Simulation summary

formula; symmetry; theory; remark; result
α-silver(II) fluoride; -; r2SCAN meta-GGA; -; "largest phonon frequency in the Brillouin zone 507 cm⁻¹; highest LO phonon frequency at Γ 507 cm⁻¹; mean vibrational frequency 217 cm⁻¹; Debye temperature from the mean phonon frequency 416 K; largest gap in the vibrational density of states (VDOS) 15 cm⁻¹; energy of zero-point lattice vibrations 40.4 meV atom⁻¹"
Li2O2 (lithium peroxide); Pnma; r2SCAN meta-GGA; -; "largest phonon frequency in the Brillouin zone 874 cm⁻¹; mean vibrational frequency 400 cm⁻¹; Debye temperature from the mean phonon frequency 767 K; largest gap in the vibrational density of states (VDOS) 182 cm⁻¹; energy of zero-point lattice vibrations 74.3 meV atom⁻¹; constant-volume specific heat capacity at 298 K 1.60 kJ/(kg K)"
CoGe (cobalt monogermanide); Pnma; r2SCAN meta-GGA; may be too low, without LO-TO splitting; largest phonon frequency in the Brillouin zone 327 cm⁻¹
Sc5Sb4Te; I4/m; r2SCAN+rVV10; -; "largest phonon frequency in the Brillouin zone 239 cm⁻¹; mean vibrational frequency 151 cm⁻¹; Debye temperature from the mean phonon frequency 291 K; largest gap in the vibrational density of states (VDOS) 21 cm⁻¹; energy of zero-point lattice vibrations 28.2 meV atom⁻¹; constant-volume specific heat capacity at 298 K 0.283 kJ/(kg K)"
wurtzite-derived Zn3WN4; -; r2SCAN meta-GGA; -; "largest phonon frequency in the Brillouin zone 894 cm⁻¹; highest LO phonon frequency at Γ 890 cm⁻¹; mean vibrational frequency 367 cm⁻¹; Debye temperature from the mean phonon frequency 705 K; largest gap in the vibrational density of states (VDOS) 165 cm⁻¹; energy of zero-point lattice vibrations 68.3 meV atom⁻¹"
Ba3SnSb2O9; P-3m1; r2SCAN meta-GGA; "has imaginary modes; may be too low, without LO-TO splitting"; largest phonon frequency in the Brillouin zone 564 cm⁻¹
Bi2Sn2Se5; P-3m1; r2SCAN+rVV10; -; "largest phonon frequency in the Brillouin zone 176 cm⁻¹; mean vibrational frequency 97 cm⁻¹; Debye temperature from the mean phonon frequency 185 K; largest gap in the vibrational density of states (VDOS) 0 cm⁻¹; energy of zero-point lattice vibrations 18.0 meV atom⁻¹; constant-volume specific heat capacity at 298 K 0.209 kJ/(kg K)"
La3AlVS7; P63; r2SCAN meta-GGA; -; "largest phonon frequency in the Brillouin zone 488 cm⁻¹; highest LO phonon frequency at Γ 485 cm⁻¹; mean vibrational frequency 208 cm⁻¹; Debye temperature from the mean phonon frequency 398 K; largest gap in the vibrational density of states (VDOS) 68 cm⁻¹; energy of zero-point lattice vibrations 38.6 meV atom⁻¹"
MgBeSi2P4; I-4; r2SCAN meta-GGA; -; "largest phonon frequency in the Brillouin zone 543 cm⁻¹; highest LO phonon frequency at Γ 543 cm⁻¹; mean vibrational frequency 331 cm⁻¹; Debye temperature from the mean phonon frequency 635 K; largest gap in the vibrational density of states (VDOS) 0 cm⁻¹; energy of zero-point lattice vibrations 61.5 meV atom⁻¹"
Cs2Mo3O9(SeO3); P63; r2SCAN meta-GGA; -; "largest phonon frequency in the Brillouin zone 979 cm⁻¹; highest LO phonon frequency at Γ 979 cm⁻¹; mean vibrational frequency 360 cm⁻¹; Debye temperature from the mean phonon frequency 691 K; largest gap in the vibrational density of states (VDOS) 137 cm⁻¹; energy of zero-point lattice vibrations 66.9 meV atom⁻¹"
monoclinic iron phosphate; -; r2SCAN+U; -; "largest phonon frequency in the Brillouin zone 1226 cm⁻¹; highest LO phonon frequency at Γ 1224 cm⁻¹; mean vibrational frequency 488 cm⁻¹; Debye temperature from the mean phonon frequency 936 K; largest gap in the vibrational density of states (VDOS) 229 cm⁻¹; energy of zero-point lattice vibrations 90.8 meV atom⁻¹"
FeTiO3; P1; r2SCAN+U; -; "largest phonon frequency in the Brillouin zone 748 cm⁻¹; highest LO phonon frequency at Γ 738 cm⁻¹; mean vibrational frequency 362 cm⁻¹; Debye temperature from the mean phonon frequency 695 K; largest gap in the vibrational density of states (VDOS) 0 cm⁻¹; energy of zero-point lattice vibrations 67.4 meV atom⁻¹"
LaYZn2As2O2; P4mm; r2SCAN meta-GGA; -; "largest phonon frequency in the Brillouin zone 559 cm⁻¹; highest LO phonon frequency at Γ 544 cm⁻¹; mean vibrational frequency 206 cm⁻¹; Debye temperature from the mean phonon frequency 394 K; largest gap in the vibrational density of states (VDOS) 49 cm⁻¹; energy of zero-point lattice vibrations 38.2 meV atom⁻¹"